First-principles data

| Crystal | Symmetry | System | Theory | Remark | Effective mass of electrons [m₀] | observed |
|---|---|---|---|---|---|---|
| Ruddlesden-Popper strontium orthotitanate | - | -3% biaxial strain in the (001) plane | PBE | doubtful | 0.56 | - |
| Ag2 Al1 In1 Te4 | I-4, #82 | - | LDA | - | 0.06 | - |
| Cd3 S4 Zn1 | Pm, #6 | +0.5% biaxial strain in the (001) plane | PBEsol | - | 0.12 | - |
| S2 Sb2 Se1 | R3m, #160 | - | r2SCAN+rVV10 | - | 0.30 | - |
| Po3 Rb1 Sc1 Zn1 | Cmcm, #63 | - | r2SCAN+rVV10 | - | 0.68 | - |
| rock-salt RbBr | Fm-3m | - | r2SCAN | - | 0.39 | - |
| lithium zinc germanate | Pmn21, #31 | - | r2SCAN | - | 0.40 | - |
| SnSiO4 | I-4 | -1.2% uniaxial strain along [001] | r2SCAN | - | 0.59 | - |
| As3 Ga4 P1 | P-43m, #215 | - | r2SCAN+rVV10 | - | 0.09 | GaP0.25As0.75 (alloy, F-43m): electron mass = 0.15 m_e (5.7e+18 carriers per cm³, 300 K, n-type, reflectivity and Faraday rotation) |
| K4ICl3 | Pm-3m | - | PBEsol | - | 0.41 | - |
| H1 Li1 O6 Ta2 | R3, #146 | - | PBEsol | doubtful | 1.39 | - |
| germanium selenide | - | ultrathin sheet | LAK | - | 0.08 | - |
| cesium silver antimony chloride double perovskite | - | +1.2% biaxial strain in the (111) plane | WC | - | 0.36 | - |
| Ca2AsI | R-3m | - | TASK | doubtful | 0.45 | - |
| Ge1 N4 Si2 | Pm, #6 | - | GFN1-xTB (tight binding) | - | 0.89 | - |
| La2HfZrO7 | Imma | - | revPBE | doubtful | 1.10 | - |
| cubic BAs | F-43m | +1.6% biaxial strain in the (111) plane, other dimensions held | optB88-vdW | - | 0.31 | - |
| Al2B2PN3 | P3m1 | - | PBE | - | 0.61 | - |
| Li2BaSrSb2 | P63/mmc | - | r2SCAN+rVV10 | - | 0.69 | - |
| ScAlN2 | R3m | - | PBE | doubtful | 1.84 | - |
| As3 Ba2 Bi1 Mg4 | Cm, #8 | - | LDA | doubtful | 0.34 | - |
| Ge1 Pt1 Zr1 | F-43m, #216 | - | PW91 | - | 1.12 | - |
| zincblende aluminum arsenide | F-43m, #216 | - | PBEsol | - | 0.31 | electron mass = 0.35 m_e (zincblende, X minimum) |
| iron(II) selenide | P4/nmm, #129 | - | r2SCAN | - | 2.68 | - |